First-principles data

Within GGA-PBEsol, Mg2Zn6S5Se3 [P3m1] is found to have a unit cell volume of 339.3 Å³ and a number of formula units Z of 1.

Within MACE-MPA-0 (machine-learned potential), Rb4MgP2 [R-3m] is found to have a unit cell volume (hexagonal axes) of 889.4 Å³, a number of atoms in the cell of 21 and a volume per atom of 42.35 Å³.